Computed values

## Ca2AgAu4Zn3 in P-4m2, tetragonal
r²SCAN results
E above hull: 52 meV atom⁻¹
atomisation energy per atom: 2.99 eV per atom
total DOS at the Fermi energy: 0.34 per eV per atom
bare linear specific-heat coefficient γb: 8.1 mJ/(mol K²)
mass density: 9.61 g/cc
formation enthalpy with spin-orbit coupling: -0.485 eV per atom

## Cr3Ni6Rh2 in P-1
r²SCAN results
E above hull: 71 meV atom⁻¹
atomisation energy per atom: 4.46 eV per atom
total DOS at the Fermi energy: 1.04 per eV per atom
bare linear specific-heat coefficient γb: 27.0 mJ/(mol K²)
mass density: 9.17 g/cc

## CaPd2In in P6_3/mmc, hexagonal
r²SCAN results
E above hull: 10 meV atom⁻¹
atomisation energy per atom: 3.89 eV per atom
total DOS at the Fermi energy: 0.41 per eV per atom
bare linear specific-heat coefficient γb: 3.84 mJ/(mol K²)
mass density: 7.38 g/cc

## ScHf3Fe4 in R-3m, rhombohedral
r²SCAN results
E above hull: 120 meV atom⁻¹
atomisation energy per atom: 5.29 eV per atom
total DOS at the Fermi energy: 0.25 per eV per atom
bare linear specific-heat coefficient γb: 4.64 mJ/(mol K²)
mass density: 11.07 g/cc
formation enthalpy with spin-orbit coupling: -0.084 eV per atom